* NaMnIO6 [P312]: r2SCAN+U cell volume 112.0 Å³, number of atoms in the cell 9
* Na2Cu2Si4O11·2H2O [P-1]: r2SCAN volume of the conventional unit cell 271.2 Å³, number of atoms in the cell 25